First-principles data

DFT (r2SCAN) gives GdAuSe2 (space group P-421m) an occupied Se 4p band center relative to the valence band maximum of -2.81 eV.